DFT results

Task: estimate the SevenNet-0 (machine-learned potential) result for BaLaPt2Bi2 (space group P-3m1).
Answer: volume of the conventional unit cell (Z = 1) 177.3 Å³ and volume per atom 29.55 Å³